Computed values

A sheet of beta-InSe (space group P63/mmc) (2 layers) was studied in PBE+D3(BJ), where its cleavage energy E_cl equals 0.30 J m-2.